Simulation summary

[r2SCAN+rVV10] C3H10HgI3N (space group P2_1/c): electrons per atom (filled shells, N 2p) = 2.9, band centre from the valence band top (filled shells, N 2p) = -7.28 eV, electrons per atom (filled shells, H 1s) = 0.6, band centre from the valence band top (filled shells, H 1s) = -5.68 eV, electrons per atom (filled shells, Hg 5d) = 10, band centre from the valence band top (filled shells, Hg 5d) = -5.80 eV
[r2SCAN meta-GGA] Cr3Rh3Ir2 (space group Immm): magnetic moment = 0.2 μB/atom
[r2SCAN meta-GGA] Au4Zn3Ga (space group I4/mmm): shear modulus = 16.9 GPa, Young's modulus = 48.5 GPa, Poisson ratio = 0.44, density = 13.8 g/cm³, hydrostatic bulk modulus = 128 GPa, universal anisotropy index = 7.3
[PET-MAD-S 1.6 (machine-learned potential)] Y3AuCu2 (space group P4/mmm): shear modulus (Hill average) = 32.27 GPa, Young's modulus (Hill average) = 84.52 GPa, elastic constant C11 = 117.6 GPa, elastic constant C12 = 51.34 GPa, elastic constant C13 = 52.90 GPa, elastic constant C33 = 116.5 GPa